Simulation summary

Task: estimate the r²SCAN result for Cu5Au6In [P2/m].
Answer: N(EF) 0.29 per eV per atom

Task: estimate the r²SCAN result for CuAgZn6 [Pmm2].
Answer: N(EF) 0.21 per eV per atom

Q: What does r²SCAN give for Y6Co2Pt [Immm]?
A: The N(EF) is 0.81 per eV per atom.

Task: estimate the r²SCAN result for Ca3AuSi2 [P21/c].
Answer: N(EF) 0.34 per eV per atom

Q: What does r²SCAN give for Cu2MnS3 [Fdd2]?
A: The N(EF) is 0.46 per eV per atom.

Task: estimate the r²SCAN result for Ba2ZnSn [P21/m].
Answer: N(EF) 0.16 per eV per atom

Task: estimate the r2SCAN+rVV10 result for Y5ZnBi2 [Pnma].
Answer: N(EF) 0.42 per eV per atom

Task: estimate the r²SCAN result for BaSi6 [Im-3m].
Answer: N(EF) 0.28 per eV per atom

Q: What does r²SCAN give for ScHf2Ir4Zn [R-3m]?
A: The N(EF) is 0.44 per eV per atom.

Q: What does r²SCAN give for Pd2Al13 [P-1]?
A: The N(EF) is 0.33 per eV per atom.

Task: estimate the r2SCAN+rVV10 result for CsCe2Se6 [Immm].
Answer: N(EF) 0.57 per eV per atom

Task: estimate the r²SCAN result for Y3CuAu3 [Imm2].
Answer: N(EF) 0.61 per eV per atom

Task: estimate the r²SCAN result for V3WIr4 [Pmmm].
Answer: N(EF) 0.85 per eV per atom

Q: What does r²SCAN give for Sr3Ni2Zn2P4 [P-3m1]?
A: The N(EF) is 0.39 per eV per atom.

Task: estimate the r²SCAN result for Ba3RuO7 [P4/mbm].
Answer: N(EF) 0.18 per eV per atom

Task: estimate the r²SCAN result for LaYAu4 [C2/m].
Answer: N(EF) 0.45 per eV per atom

Q: What does r²SCAN give for LaPd4Au [F-43m]?
A: The N(EF) is 0.53 per eV per atom.

Task: estimate the r²SCAN result for Ca3Mg7Ag4 [C2/m].
Answer: N(EF) 0.47 per eV per atom

Q: What does r²SCAN give for La3TiP5 [P63/mcm]?
A: The N(EF) is 0.24 per eV per atom.

Q: What does r²SCAN give for PdAu4Sn [C2/m]?
A: The N(EF) is 0.32 per eV per atom.

Q: What does r²SCAN give for MoCo2Rh [Ama2]?
A: The N(EF) is 0.61 per eV per atom.

Q: What does r2SCAN+rVV10 give for Sn5AsTe4 [I4]?
A: The N(EF) is 0.35 per eV per atom.

Q: What does r²SCAN give for Sr2Cu4Sn3Ge [P-4m2]?
A: The N(EF) is 0.39 per eV per atom.

Q: What does r²SCAN give for LaMn4S8 [R-3m]?
A: The N(EF) is 0.51 per eV per atom.

Q: What does r²SCAN give for Y8Pd2Zn [C2/m]?
A: The N(EF) is 0.99 per eV per atom.

Task: estimate the r²SCAN result for CaLa3Co [C2/m].
Answer: N(EF) 1.04 per eV per atom

Task: estimate the r²SCAN result for Nb2NiS5 [C2/m].
Answer: N(EF) 0.36 per eV per atom

Q: What does r²SCAN give for CaNi3ZnAl [P2/m]?
A: The N(EF) is 0.53 per eV per atom.

Task: estimate the r²SCAN result for Li15Pd4 [I-43d].
Answer: N(EF) 0.28 per eV per atom

Task: estimate the r²SCAN result for Sc5Cu2Te [I4/mcm].
Answer: N(EF) 0.42 per eV per atom

Q: What does r²SCAN give for FeCu4Zn5 [P4/mmm]?
A: The N(EF) is 0.30 per eV per atom.

Task: estimate the r²SCAN result for AuGe [P63/mmc].
Answer: N(EF) 0.32 per eV per atom